r2SCAN predicts that Sc3CSb (Cmmm) has a reflectance dip wavelength of 520 nm and a reflectivity at the dip of 36 %. r2SCAN gives MoSi (P213) a reflectance dip wavelength of 620 nm and a reflectivity at the dip of 38 %. r2SCAN gives BaCu2GaSn (P4/nmm) a reflectance dip wavelength of 410 nm and a reflectivity at the dip of 41 %. r2SCAN gives InAuCa2 (P4/mmm) a reflectance dip wavelength of 460 nm and a reflectivity at the dip of 43 %. r2SCAN gives BeRh (Pm-3m) a reflectance dip wavelength of 460 nm and a reflectivity at the dip of 36 %. r²SCAN+rVV10 predicts that VMnS4 (P2/m) has a reflectance dip wavelength of 390 nm and a reflectivity at the dip of 34 %. r2SCAN gives Sc6NiPt5 (Cmmm) a reflectance dip wavelength of 430 nm and a reflectivity at the dip of 21 %. r2SCAN gives BiAu (Cmcm) a reflectance dip wavelength of 490 nm and a reflectivity at the dip of 62 %. r2SCAN predicts that Ga2ZrSc (Amm2) has a reflectance dip wavelength of 490 nm and a reflectivity at the dip of 36 %. r²SCAN+rVV10 predicts that AuSn3Se2 (I4/mmm) has a reflectance dip wavelength of 480 nm and a reflectivity at the dip of 55 %. r2SCAN predicts that Bi2RuZr3Sc3 (P-62m) has a reflectance dip wavelength of 510 nm and a reflectivity at the dip of 43 %. r2SCAN predicts that Pt4BaSi12 (Im-3) has a reflectance dip wavelength of 560 nm and a reflectivity at the dip of 39 %. r2SCAN gives AuMn2C (R-3m) a reflectance dip wavelength of 420 nm and a reflectivity at the dip of 42 %. r²SCAN+rVV10 gives Pt2Ba4I (R-3m) a reflectance dip wavelength of 460 nm and a reflectivity at the dip of 12 %. r2SCAN predicts that RhCoTiSc (P4mm) has a reflectance dip wavelength of 620 nm and a reflectivity at the dip of 46 %. r2SCAN gives AgMgScY (F-43m) a reflectance dip wavelength of 520 nm and a reflectivity at the dip of 37 %. r2SCAN predicts that SnGa2ZnSr (Imm2) has a reflectance dip wavelength of 530 nm and a reflectivity at the dip of 55 %. r2SCAN gives Cu2ScP2 (P-3m1) a reflectance dip wavelength of 490 nm and a reflectivity at the dip of 30 %. r2SCAN gives Mn3S4 (Fd-3m) a reflectance dip wavelength of 600 nm and a reflectivity at the dip of 20 %. r²SCAN+rVV10 gives Ti3Se2S4 (P3m1) a reflectance dip wavelength of 460 nm and a reflectivity at the dip of 26 %. r2SCAN gives CuPt2ScSr (I-4m2) a reflectance dip wavelength of 470 nm and a reflectivity at the dip of 40 %. r2SCAN predicts that ordered EuCd0.5Zn0.5 (P4/mmm) has a reflectance dip wavelength of 560 nm and a reflectivity at the dip of 45 %. r2SCAN gives UNiRuPt (Pmmm) a reflectance dip wavelength of 700 nm and a reflectivity at the dip of 52 %. r²SCAN+rVV10 gives CuBr3 (P-1) a reflectance dip wavelength of 540 nm and a reflectivity at the dip of 29 %. r2SCAN predicts that BaNiRhSb2 (I-4m2) has a reflectance dip wavelength of 400 nm and a reflectivity at the dip of 30 %. r2SCAN gives CuRh2Sc3 (P4/mmm) a reflectance dip wavelength of 420 nm and a reflectivity at the dip of 30 %. r2SCAN gives Y3ZrCu4 (P4/mmm) a reflectance dip wavelength of 410 nm and a reflectivity at the dip of 32 %. r2SCAN predicts that CuPtZrMg (F-43m) has a reflectance dip wavelength of 410 nm and a reflectivity at the dip of 39 %. r2SCAN predicts that RhNiTa2 (P4mm) has a reflectance dip wavelength of 540 nm and a reflectivity at the dip of 53 %. r2SCAN gives Fe5Co2 (R-3m) a reflectance dip wavelength of 420 nm and a reflectivity at the dip of 51 %. r2SCAN predicts that PtTi3C2 (P63/mmc) has a reflectance dip wavelength of 440 nm and a reflectivity at the dip of 42 %. r2SCAN gives Ba2AgZn3Al4 (P-4m2) a reflectance dip wavelength of 460 nm and a reflectivity at the dip of 52 %.